First-principles data

According to PBEsol, Sn<sub>3</sub>N<sub>4</sub> [I-43d, no. 220] has a cell volume of 407.8 Å³, a number of formula units Z of 4 and a volume per atom of 14.56 Å³.
At the PET-OMAD-S (machine-learned potential) level, L12 TiAl<sub>3</sub> [Pm-3m, no. 221] shows a volume of the unit cell (4 atoms) of 61.58 Å³.
According to r2SCAN+rVV10, Y<sub>2</sub>PI<sub>2</sub> [R-3m, no. 166] has a cell volume V (hexagonal axes, 15 atoms) of 457.0 Å³.
At the r2SCANh level, Ti<sub>3</sub>V<sub>10</sub>O<sub>16</sub> [R-3m, no. 166] shows a unit-cell volume (hexagonal axes, Z = 3) of 920.5 Å³ and a volume per atom of 10.58 Å³.